Compound & Space group & Functional & Calculated smallest direct gap [eV] & Calculated electronic band gap Eg with SOC included [eV] \\
\hline
CaAlPO & Pmc21 & HSE06 & 3.21 & 2.93 \\